Computed values

Calculations on Mo3MnFe2NH2 (Fd-3m) (double counting: fixed, bands: r2scan, kelvin: 600) with r2SCAN+DMFT at 600 K with a fixed double counting yield a minimum of the magnetic-ion character at the VBM and at the CBM (DMFT, 0 if gapless or if the gap is set by a wide band) of 0.00 %.
Calculations on Sc3Ni3Zn (Cmcm) with DFT-r2SCAN yield an elastic modulus c44 of 50.2 GPa, an elastic modulus c55 of 38.3 GPa and an elastic modulus c66 of 40.5 GPa.
Calculations on Y3Pt7Au2 (R-3m) with DFT-r2SCAN yield an E_f of -0.9 eV atom⁻¹.
With r2SCAN+rVV10 with HSE06 band edges, we obtain for Li (100) on CaZnF4 (001) (remark: this method failed a lab check: a barrier's change between two metals on one substrate) an electron injection barrier of 0.76 eV and a hole injection barrier of 7.07 eV.
Calculations on FePO4·2H2O (P21/c) with r2SCAN+U yield a vib. free energy (50 K) of 162 meV/atom, a vib. free energy (100 K) of 161 meV/atom, a vib. free energy (200 K) of 155 meV/atom, a vib. free energy (298 K) of 145 meV/atom, a vib. free energy (600 K) of 86 meV/atom and a vib. free energy (1000 K) of -35 meV/atom.
With DFT-r2SCAN, we obtain for SrPt2Zn2 (I4/mmm) a ρ × λ (worst axis) of 24.9 ×10⁻¹⁶ Ω m².
Calculations on CsCoVF6 (P-1) with r2SCAN+U yield a Bader partial charge averaged over Cs sites of 0.95 e, a Bader partial charge averaged over Co sites of 1.56 e, a Bader partial charge averaged over V sites of 2.13 e and a Bader partial charge averaged over F sites of -0.77 e.
With r2SCAN+rVV10 with HSE06 band edges, we obtain for the HfSe2 (0001)/CdTe (110) interface a VBM of HfSe2 relative to CdTe of -0.34 eV and a CBM of HfSe2 relative to CdTe of -0.64 eV.
With BEEF-vdW, we obtain for CdI2-type silicon disulfide (uniaxial [11-20] strain of +0.5%) a wavenumber of the lowest-lying optical phonon at the Brillouin zone centre (negative if imaginary) of 224.7 cm^-1.
Calculations on HfAl2Si (Cmcm) with DFT-r2SCAN yield a reflectance at 450 nm of 61 %, a reflectance at 550 nm of 63 %, a reflectance at 633 nm of 64 % and a reflectance at 650 nm of 64 %.
With r2SCAN+U+rVV10, we obtain for BeFe2Br8 (P1) an antiferromagnetic-to-paramagnetic transition temperature of 17 K, a magnetic transition temperature (MFA) of 27 K, a Curie–Weiss θ of -51 K and a spin wave (SW) bandwidth W_SW of 3.6 meV.
With BEEF-vdW, we obtain for wolframite-type MgWO4 (P2/c) a C33 of 265 GPa, a C44 of 58.4 GPa and a C66 of 31.6 GPa.
With DFT-r2SCAN, we obtain for Mg2HgCdS4 (I-42m) a shear modulus of 18 GPa and a modulus of elasticity of 49 GPa.
With r2SCAN+rVV10, we obtain for CsTbHgSe3 (Cmcm) an E_f of -1.5 eV atom⁻¹.
Calculations on MgZn5Ga8 (I-4) with DFT-r2SCAN yield a mean ε2 over 800–2500 nm (interband only, no Drude term) of 100.
With DFT-HSE06, we obtain for ScAl2CON (R-3m) an ε_∞ of 6.10, a refractive index (RI) of 2.47, a birefringence Δn of 0.190, a reflectance R (hν < E_g) of 0.179 and an optical polarizability of 10.0 Å³ per formula unit.